Q: What does r2SCAN+U give for Pb2Bi2NiTi3O12 (P1)?
A: The crystallographic density D<sub>x</sub> is 7.71 g/cm³ and the ΔE vs. competing phases is 22 meV atom⁻¹.

Q: What does r2SCAN give for VRh4Zn2In (P4/mmm)?
A: The CIE 1976 lightness is 82, the CIELAB a* is 0.00, the colour coordinate b* is -3 and the metric chroma C*<sub>ab</sub> is 3.

Task: estimate the r2SCAN+SOC result for CoRhPt6 (P4/mmm).
Answer: spin magnetisation 0.54 T

Q: What does MACE-MPA-0 (machine-learned potential) give for S substituting for Cl (site 1 of 2) in Cs4AuHCl2 (P2/m) (1 in 8)?
A: The ΔE<sub>sub</sub> is 1.7 eV.

Task: estimate the PBEsol result for the point defect Mg<sub>Au</sub><sup>0</sup> (next to 6 Au, 1 Ga and 7 Mg) in Mg<sub>5</sub>Au<sub>6</sub>Ga (C2/m) (supercell of 24 atoms) (remark: doubtful).
Answer: electronic density of states near the Fermi level (within about 0.4 eV) 0.320 states/eV per atom

Task: estimate the r2SCAN result for Na<sub>2</sub>Cr<sub>2</sub>TaSe<sub>6</sub> (C2/m).
Answer: Cr–Se nearest-neighbor distance 2.55 Å, Ta–Se nearest-neighbor distance 2.59 Å and Na–Se nearest-neighbor distance 2.97 Å

Q: What does PBEsol+DMFT give for CoNi<sub>4</sub> (R-3m) (-1.2% uniaxial deformation along [0001])?
A: The largest local d moment surviving at long times in the paramagnet is 0.920 μB, the maximum equal-time d-shell moment is 1.651 μB and the mass enhancement factor is 2.207.

Task: estimate the HSE06 result for Cs2Ba2(CO3)3 (I213).
Answer: calculated E<sub>g</sub> 6.2 eV